1. NiAgSe3 [C2/m]: GGA-PBEsol unit-cell volume 386.3 Å³, number of formula units Z 4
2. SnGe [Pmma]: MACE-MPA-0 (machine-learned potential) unit-cell volume 117.4 Å³, number of atoms in the cell 4, volume per atom 29.34 Å³
3. CuI2Br [P21/m]: TM unit-cell volume (Z = 2) 243.6 Å³, volume per atom 30.45 Å³
4. Hf2MnCdC [P4/mmm]: GAM (remark: doubtful: a missing or small moment may come from starting with too little spin, or none) unit-cell volume 79.24 Å³, number of formula units Z 1
5. BaInAl [I4/mmm]: GGA-PBEsol unit-cell volume (12 atoms) 363.6 Å³
6. beta-zirconium monosilicide [Cmcm]: r²SCAN unit-cell volume 141.0 Å³, number of atoms in the cell 8, volume per atom 17.62 Å³
7. Ca2YMoO6 [C2/m]: r²SCAN+U unit-cell volume (Z = 2) 263.2 Å³
8. GeSiN2O [Cc]: MACE-MPA-0 (machine-learned potential) unit-cell volume 264.5 Å³, number of atoms in the cell 20
9. Sr2RuAlO6 [Fm-3m]: SCAN+rVV10 (remark: not the ground state) unit-cell volume (40 atoms) 453.2 Å³
10. C4H5NO4Se [P-1]: r²SCAN+D3(BJ) (remark: doubtful: it relaxed to a cell whose proportions differ from the given one's by over 8%) unit-cell volume 309.7 Å³, number of formula units Z 2
11. TiVRu2 [Fm-3m]: r²SCAN unit-cell volume 222.1 Å³, number of atoms in the cell 16
12. In2AuSb3 [Imm2]: GGA-PBEsol unit-cell volume 388.8 Å³, number of formula units Z 2
13. full-Heusler TaFe2Al [Fm-3m]: GGA-PBEsol unit-cell volume (Z = 4) 199.8 Å³
14. Li2CuAs [P63/mmc]: r²SCAN unit-cell volume 118.4 Å³, number of atoms in the cell 8, volume per atom 14.80 Å³
15. Al3InSe4 [P1]: rVV10 unit-cell volume (8 atoms) 215.0 Å³, volume per atom 26.87 Å³
16. CoRuCu10 [Cm]: r²SCAN unit-cell volume (Z = 2) 281.1 Å³
17. Na3PSe2S2 [P21212]: r²SCAN unit-cell volume (Z = 2) 367.2 Å³
18. tetragonal Ruddlesden-Popper Sr3Hf2O7: SevenNet-l3i5 (machine-learned potential) unit-cell volume (24 atoms) 359.4 Å³
19. BaFe2Se3 [Amm2]: r²SCAN+rVV10 unit-cell volume 593.0 Å³, number of formula units Z 4, volume per atom 24.71 Å³
20. Li2CdSiS3Te [Cm]: r²SCAN unit-cell volume (16 atoms) 363.6 Å³
21. AgMg2InS4 [Cmmm]: HSE unit-cell volume (16 atoms) 301.9 Å³, volume per atom 18.87 Å³
22. BaMnSn2 [I4/mmm]: PET-OMat-S (machine-learned potential) unit-cell volume (Z = 4) 508.0 Å³
23. In2MoO6 [P42/mnm]: GGA-PBE unit-cell volume (Z = 2) 228.9 Å³
24. BaCaGe [Pnma]: r²SCAN unit-cell volume (12 atoms) 400.1 Å³